We ran r²SCAN+rVV10 on C4H8Cl3MnN [Cmc21, #36] and found that its E_f is -0.49 eV/atom.
We ran r2SCAN meta-GGA on Mn6FeCo5 [Immm] and found that its modulus of rigidity is 105 GPa, its elastic modulus is 261 GPa, its transverse contraction ratio is 0.25, its ρ is 7.94 g/cm³, its modulus of hydrostatic compression is 171 GPa and its A^U is 0.33.
When neutral interstitial Ni in GaNi5Se8 [I-4m2, #119] (periodic cell with 28 atoms) is calculated with r2SCAN meta-GGA, the greatest distance moved by any host atom is 0.232 Å.
When BiBa2As2 [Cmmm, #65] is calculated with r²SCAN+rVV10 (remark: elastically unstable), the elastic stiffness constant C44 is 15.2 GPa, the elastic stiffness constant C55 is 21.1 GPa and the elastic stiffness constant C66 is -12.3 GPa.
When Ag2PdRuF8 [P-1] is calculated with r2SCAN meta-GGA, the hydrostatic pressure coefficient of the energy gap is -3.1 meV/GPa, the calculated V(dE_g/dV) is 0.10 eV, the calculated logarithmic volume derivative of the minimum direct bandgap is 0.20 eV, the relative change in magnetic moment per unit volumetric strain, (dM/M)/(dV/V) is 0.09 and the modulus of hydrostatic compression is 32.1 GPa.
We ran r2SCAN meta-GGA on MnTa3 [P4/mmm, #123] (remark: metallic, and in good metals electrons carry most of the heat) and found that its K/μ is 2.63, its compressional wave velocity is 4.66 km s⁻¹, its vt is 2.34 km s⁻¹, its average sound velocity is 2.62 km s⁻¹, its Debye temperature is 309 K and its minimum lattice contribution to the thermal conductivity is 0.81 W/m-K.
When AlIn6P7 [I-4m2, #119] is calculated with AM05 (remark: doubtful: it includes the strain energy of another functional's geometry), the E_f is -0.25 eV/atom.
We ran HSE06 hybrid DFT on Pu2YRb3O9 [P3m1, #156] and found that its calculated direct band gap is 2.81 eV.
We ran AM05 on trogtalite (CoSe2) and found that its magnetic moment per atom is 0.00 μB/atom.
When RuMgO4 [P21/c, #14] is calculated with r2SCAN meta-GGA, the K/μ is 1.91, the compressional wave velocity is 7.26 km s⁻¹, the vt is 4.03 km s⁻¹, the average sound velocity is 4.49 km s⁻¹, the Debye temperature is 607 K and the minimum lattice contribution to the thermal conductivity is 1.8 W/m-K.
When Zn3Ni12Nb [P4/mmm, #123] is calculated with r2SCAN meta-GGA (remark: metallic, and in good metals electrons carry most of the heat), the K/μ is 2.28, the compressional wave velocity is 5.91 km s⁻¹, the vt is 3.11 km s⁻¹, the average sound velocity is 3.48 km s⁻¹, the Debye temperature is 462 K and the minimum lattice contribution to the thermal conductivity is 1.3 W/m-K.
When face-centered cubic Au (100) on a monoclinic Bi2In4S9 (100) substrate is calculated with r²SCAN+rVV10 (remark: this method failed a lab check: work of separation), the W_sep is 0.61 J/m^2.
We ran r2SCAN meta-GGA on Ga3InCu4Ca2 [P-4m2, #115] and found that its ρ is 5.98 g/cm³.
We ran HSE06 hybrid DFT on interstitial Sn diffusion in wurtzite GaN [P63mc, #186] (+4 charge state) (remark: In r2SCAN a form with the displaced host atom further from the guest, or the host further rearranged, lies up to 0.5 eV below the lowest compact form) and found that its migration energy in the (0 0 1) plane is 2.06 eV.
We ran r²SCAN+rVV10 on C7H3ClN4 [P21/c, #14] and found that its VB1–VB2 splitting is 0.00 eV.
When Rh4MnLa2As3 [P-4m2, #115] is calculated with r2SCAN meta-GGA, the shortest Rh–As distance is 2.44 Å, the shortest Mn–Rh distance is 2.49 Å and the shortest La–As distance is 3.22 Å.